Simulation summary

| compound | space group | system | theory | remark | result |
|---|---|---|---|---|---|
| Li₂Hf₃N₄ | #166 | - | r2SCAN meta-GGA | - | lowest principal plasma energy 0.31 eV; Ep,mid/Ep,max of the three principal plasma energies 1; flat-surface solar absorptance 38 %; luminous transmittance in daylight (10 nm film) 61 %; localised surface plasmon Q factor (−ε1/ε2) for 633 nm light 2.00; reflectance R at λ = 633 nm 74 % |
| β-Al₁.₂₅In₀.₅Ga₀.₂₅O₃/β-Al₀.₅Ga₁.₅O₃ heterojunction on β-Al₀.₅Ga₁.₅O₃(−201) | - | - | a dielectric-dependent hybrid + SOC | this method failed a lab check: barrier for holes | barrier height for holes going from β-Al₁.₂₅In₀.₅Ga₀.₂₅O₃ to β-Al₀.₅Ga₁.₅O₃ 0.174 eV |
| GaBPAs | #160 | +1.2% isotropic strain within the (0001) plane | r2SCAN meta-GGA | - | V/N 17.3 Å³ per atom |
| Y₃Ni₂Sn₄ | #12 | - | r2SCAN meta-GGA | - | calculated band gap with SOC 0.00 eV |
| Pd₅Zn₂As | #55 | - | r2SCAN meta-GGA | - | average Bader charge of Pd -0.24 e; average Bader charge of Zn 0.54 e; average Bader charge of As 0.13 e |
| rocksalt SrTe | - | (210) facet, top layer SrTe, then SrTe | r2SCAN+rVV10 | - | outward relaxation of surface Sr atoms relative to the slab center -0.16 Å; outward relaxation of surface Te atoms relative to the slab center 0.08 Å |
| Pr2Zn17 | R-3m | - | r2SCAN meta-GGA | - | E_f -0.30 eV/atom |
| Pd₂Cu₇Al₃ | #44 | - | r2SCAN meta-GGA | - | near-Fermi-level density of states (DOS, window half-width ≈ 0.4 eV) 0.311 states/eV per atom |
| LuTaN₂O | #99 | at 10 gigapascals | r2SCAN meta-GGA | - | C13 144.7 GPa; C33 199.2 GPa; C44 18.66 GPa; ν (Hill average) 0.378 |
| RbTiPO₅ | #33 | - | HSE06 hybrid DFT | doubtful | me* 2.07 m_e |
| SmCoSi | P4/nmm | - | DFT-LDA | - | near-Fermi-level density of states (DOS, window half-width ≈ 0.4 eV) 3.184 states/eV per atom; spin polarisation near the Fermi level 79.32 %; max. atomic spin moment ms 5.573 μB |
| Mn₃Rh₂Ir₂ | #139 | - | r2SCAN meta-GGA | - | compression modulus 209 GPa |
| Pb₅SnS₅Te | #156 | - | r2SCAN meta-GGA | - | lowest zone-center optical phonon frequency (negative if imaginary) 17.80 cm^-1 |
| Zr₂TaSe₆ | #2 | Sb atom occupying a Se lattice site (Sb_Se) (next to 2 Ta and 1 Zr), 1/24 substitution | r2SCAN+D3(BJ) | - | energy of substitution 2.00 eV |
| PbSn2Se3 | P-3m1 | - | r2SCAN meta-GGA | - | lowest zone-center optical phonon frequency (negative if imaginary) -47.28 cm^-1 |
| Ba3AsN | Pnma | - | HSE06 hybrid DFT | - | calculated E_gap 1.07 eV |
| NaEuS2 | R-3m | - | r2SCAN meta-GGA | - | Eu 5d contribution to N(EF) in states per eV per Eu atom 0.040; Eu 4f contribution to N(EF) in states per eV per Eu atom 1.75; S 3p contribution to N(EF) in states per eV per S atom 0.34 |
| Sc₃InAl | #63 | - | r2SCAN meta-GGA | - | d ln M/d ln V 1.11 |
| Y₅Si₃C | #193 | (10-10) facet, top layer Si, then Y | r2SCAN meta-GGA | - | outward relaxation of surface Si atoms relative to the slab center -0.17 Å |
| Ir₂Co₈NiRh | #5 | - | PET-OMat-S (machine-learned potential) | - | Voigt–Reuss–Hill shear modulus 96.16 GPa; aggregate Young's modulus Y (VRH) 240.3 GPa; ν (Hill average) 0.250; longitudinal sound velocity vl (polycrystalline) 4.936 km s⁻¹; polycrystalline shear wave velocity 2.852 km s⁻¹; elastic Debye temperature θD 412.7 K |
| Sc₅Ga₄Al | #123 | - | r2SCAN meta-GGA | - | electric field gradient Vzz at Al 0.10 ×10²¹ V/m²; Al-site field-gradient asymmetry parameter 0.00; magnitude of the Al quadrupole coupling constant 0.345 MHz; highest nuclear quadrupole resonance frequency of aluminum 0.103 MHz |
| YPdAs | Pnma | holes | HSE06 + SOC | - | S at carrier concentration 1e+18 cm⁻³ and T = 600 K -3 uV/K; S at carrier concentration 1e+19 cm⁻³ and T = 600 K 21 uV/K; S at carrier concentration 1e+20 cm⁻³ and T = 600 K 67 uV/K |
| IrH₂F₆ | #14 | - | HSE06 hybrid DFT | - | magnitude of the largest Ir magnetic moment within atomic spheres 0.49 μB; magnitude of the largest F magnetic moment within atomic spheres 0.11 μB |
| film of MgB₂ on Si(100) | - | - | r2SCAN with HSE06 band edges | this method failed its lab check | n-SBH 0.47 eV; p-SBH 0.65 eV |